formula; space group; theory; result
Li2RuBr6; #162; r2SCAN+rVV10; maximum sphere-projected spin moment 1.39 μ_B
Cs6CmS4; #186; r2SCAN+rVV10; "maximum sphere-projected spin moment 6.63 μ_B; splitting between spin-up and spin-down bands averaged over the top 1 eV of filled states 0.000 eV; mean spin-splitting energy over the first 1 eV of the unoccupied bands 0.008 eV; energy change from the most favourable altermagnetic order to the most favourable competing order 6.0 meV per magnetic atom"
Mg14CoSb; P-6m2; r2SCAN; maximum sphere-projected spin moment 1.84 μ_B
Ca6CoN5; P63/mcm; r2SCAN; maximum sphere-projected spin moment 2.31 μ_B
Sc4FeAg; #15; r2SCAN; maximum sphere-projected spin moment 1.79 μ_B
Hg3UCl6; #15; r2SCAN+rVV10; maximum sphere-projected spin moment 1.09 μ_B
Ag4CuCl8; #12; r2SCAN+U+rVV10; maximum sphere-projected spin moment 0.49 μ_B
tellurohauchecornite (BiNi9TeS8); -; r2SCAN; maximum sphere-projected spin moment 0.43 μ_B
Cu3GeO2(PO4)2; #11; r2SCAN; "maximum sphere-projected spin moment 0.70 μ_B; energy change from the most favourable altermagnetic order to the most favourable competing order -5.9 meV per magnetic atom"
EuAg2GeSe4; #23; r2SCAN+rVV10; maximum sphere-projected spin moment 6.90 μ_B
Fr2RhO3; #63; r2SCAN+rVV10; maximum sphere-projected spin moment 0.42 μ_B
Ca2CrTaO6; #11; r2SCAN+U; "maximum sphere-projected spin moment 2.40 μ_B; energy change from the most favourable altermagnetic order to the most favourable competing order -3.3 meV per magnetic atom"
FeAsSe; #31; r2SCAN; "maximum sphere-projected spin moment 1.16 μ_B; splitting between spin-up and spin-down bands averaged over the top 1 eV of filled states 0.073 eV; mean spin-splitting energy over the first 1 eV of the unoccupied bands 0.071 eV; maximum current spin polarization 9 %; energy change from the most favourable altermagnetic order to the most favourable competing order 7.3 meV per magnetic atom"
SrGdAgS3; #12; r2SCAN; maximum sphere-projected spin moment 6.96 μ_B
RuHBrCl6; #5; r2SCAN+rVV10; maximum sphere-projected spin moment 1.19 μ_B
Rh2MnAl; #123; r2SCAN; maximum sphere-projected spin moment 3.97 μ_B